DFT results

crystal & space group & method & result \\
\hline
Y$_2$CrPt$_3$Ge$_4$ & P$\bar{4}$m2 & r²SCAN & average Bader volume of Y 15.5 Å3; average Bader volume of Cr 12.7 Å3; average Bader volume of Pt 23.9 Å3; average Bader volume of Ge 16.8 Å3 \\
KFe(SO4)2 & C2/m & r2SCAN+U & average Bader volume of K 20.1 Å3; average Bader volume of Fe 7.5 Å3; average Bader volume of S 3.5 Å3; average Bader volume of O 15.7 Å3 \\
CaCr$_2$O$_4$ & Cmcm & r2SCAN+U & average Bader volume of Ca 10.5 Å3; average Bader volume of Cr 7.8 Å3; average Bader volume of O 11.5 Å3 \\
KNa$_2$CuBr$_4$ & Cmcm & r2SCAN+rVV10 & average Bader volume of K 21.6 Å3; average Bader volume of Na 9.4 Å3; average Bader volume of Cu 15.4 Å3; average Bader volume of Br 39.5 Å3 \\
TaSeO5 & P1 & r²SCAN & average Bader volume of Ta 10.2 Å3; average Bader volume of Se 12.0 Å3; average Bader volume of O 16.5 Å3 \\
Rh$_2$RuIrSe$_8$ & P2/m & r²SCAN & average Bader volume of Rh 15.9 Å3; average Bader volume of Ru 15.6 Å3; average Bader volume of Ir 17.8 Å3; average Bader volume of Se 20.6 Å3 \\
MgHfB$_4$ & P6/mmm & r²SCAN & average Bader volume of Mg 5.0 Å3; average Bader volume of Hf 11.3 Å3; average Bader volume of B 10.7 Å3 \\
ordered MgI$_{1.5}$Br$_{0.5}$ & C2/m & r2SCAN+rVV10 & average Bader volume of Mg 6.3 Å3; average Bader volume of I 47.6 Å3; average Bader volume of Br 40.2 Å3 \\
La$_2$Pd$_6$P$_3$ & P$\bar{6}$2m & r²SCAN & average Bader volume of La 20.1 Å3; average Bader volume of Pd 18.2 Å3; average Bader volume of P 16.9 Å3 \\
Nb$_2$FePt$_9$ & P4/mmm & r²SCAN & average Bader volume of Nb 11.5 Å3; average Bader volume of Fe 10.2 Å3; average Bader volume of Pt 16.8 Å3 \\
Zr2Pd9Sb & P4/mmm & r²SCAN & average Bader volume of Zr 12.4 Å3; average Bader volume of Pd 16.7 Å3; average Bader volume of Sb 18.0 Å3 \\
C$_2$H$_8$N$_5$O$_3$P & P2$_1$/c & r2SCAN+rVV10 & average Bader volume of C 4.7 Å3; average Bader volume of H 3.4 Å3; average Bader volume of P 3.8 Å3; average Bader volume of O 18.1 Å3; average Bader volume of N 15.4 Å3 \\
Sr$_3$Ag$_2$Sn & Cmmm & r²SCAN & average Bader volume of Sr 21.3 Å3; average Bader volume of Ag 37.7 Å3; average Bader volume of Sn 45.8 Å3 \\
Ni5RhSe8 & F-43m & r²SCAN & average Bader volume of Ni 11.3 Å3; average Bader volume of Rh 20.1 Å3; average Bader volume of Se 21.7 Å3 \\
CrHfN2 & R-3m & r²SCAN & average Bader volume of Cr 8.3 Å3; average Bader volume of Hf 10.3 Å3; average Bader volume of N 11.1 Å3 \\
K$_3$Th$_2$NpN$_6$ & C2/m & r²SCAN & average Bader volume of K 20.4 Å3; average Bader volume of Th 20.1 Å3; average Bader volume of Np 14.9 Å3; average Bader volume of N 17.2 Å3 \\